Simulation summary

We ran PBEsol on GaAlSb2 (I-42d) and found that its cell volume V is 461.8 Å³ and its number of formula units Z is 4.
When ZrMoCN (R3m) is calculated with AM05, the cell volume V (hexagonal axes, Z = 3) is 132.0 Å³.
When lead monoselenide (P63mc) is calculated with LDA, the cell volume V is 231.8 Å³ and the number of atoms in the cell is 8.
We ran PBEsol on Pb2HgSeTe2 (Imm2) and found that its cell volume V is 354.0 Å³ and its number of atoms in the cell is 12.
We ran rVV10 on C6H8B2O4 (P-1) and found that its cell volume V (20 atoms) is 177.2 Å³.
We ran PBEsol on MgHg5S6 (R32) and found that its cell volume V (hexagonal axes) is 886.4 Å³, its number of formula units Z is 3 and its volume per atom is 24.62 Å³.
When FeSi-type manganese silicide is calculated with r2SCAN+rVV10, the cell volume V (Z = 4) is 94.00 Å³ and the volume per atom is 11.75 Å³.
When zinc carbodiimide (I-4m2) is calculated with r2SCAN, the cell volume V is 104.1 Å³, the number of atoms in the cell is 8 and the volume per atom is 13.01 Å³.
When Rb2AuAs (Cmcm) is calculated with PBE, the cell volume V is 552.5 Å³, the number of atoms in the cell is 16 and the volume per atom is 34.53 Å³.
When YLuAgO2 (I4mm) is calculated with MACE-MPA-0 (machine-learned potential), the cell volume V is 180.6 Å³ and the number of formula units Z is 2.
We ran r2SCAN on KZr2Ni2Bi3 (P3m1) and found that its cell volume V (8 atoms) is 203.6 Å³.
When Sc3CoIn (P63/mmc) is calculated with MACE-MPA-0 (machine-learned potential), the cell volume V (Z = 2) is 208.6 Å³.
When TiW2CN2 (Amm2) is calculated with r2SCAN, the cell volume V (Z = 2) is 121.7 Å³.
We ran vdW-DF-cx on zinc-blende beryllium selenide (F-43m) and found that its cell volume V (8 atoms) is 137.8 Å³.
When Mg3Al5 (Amm2) is calculated with EAM (force field) (remark: doubtful: it relaxed to a cell whose proportions differ from the given one's by over 8%), the cell volume V (Z = 2) is 304.5 Å³.
When Er3CuGeS7 (P63) is calculated with r2SCAN+rVV10, the cell volume V (Z = 2) is 472.8 Å³.
We ran MACE-MPA-0 (machine-learned potential) on ZrIr2Ga (I4/mmm) and found that its cell volume V is 128.3 Å³ and its number of formula units Z is 2.
We ran r2SCANh on BiScO3 (Pnma) and found that its cell volume V (20 atoms) is 259.8 Å³.
We ran r2SCAN on Mn2FePtNi8 (Cm) and found that its cell volume V (24 atoms) is 277.5 Å³ and its volume per atom is 11.56 Å³.
When TiTaOs4AlSi (P4/mmm) is calculated with HSE06, the cell volume V is 112.5 Å³ and the number of atoms in the cell is 8.
When YMnFeSi2 (I-4m2) is calculated with PET-OMat-S (machine-learned potential), the cell volume V is 153.3 Å³ and the number of formula units Z is 2.
When Ti3AlB2 (P63/mmc) is calculated with optB88-vdW, the cell volume V is 167.2 Å³ and the number of formula units Z is 2.
We ran PET-OMat-S (machine-learned potential) on diniobium pentoxide (C2/m) (remark: doubtful: a label or description may not fit the structure that was computed) and found that its cell volume V (Z = 2) is 263.4 Å³.
When ZrPtPd4 (F-43m) is calculated with SevenNet-l3i5 (machine-learned potential), the cell volume V (24 atoms) is 404.1 Å³.